| Formula | Symmetry | Theory | Result |
|---|---|---|---|
| Ag2MgSnSe4 | I-4, No. 82 | r2SCAN+rVV10 | √⟨u²⟩ per Cartesian component for Ag at 0 K 0.059 Å; √⟨u²⟩ per Cartesian component for Mg at 0 K 0.063 Å; √⟨u²⟩ per Cartesian component for Sn at 0 K 0.041 Å; √⟨u²⟩ per Cartesian component for Se at 0 K 0.049 Å |
| MnAl2TiO6 | R3, No. 146 | r2SCAN+U | √⟨u²⟩ per Cartesian component for Mn at 0 K 0.042 Å; √⟨u²⟩ per Cartesian component for Al at 0 K 0.043 Å; √⟨u²⟩ per Cartesian component for Ti at 0 K 0.037 Å; √⟨u²⟩ per Cartesian component for O at 0 K 0.051 Å |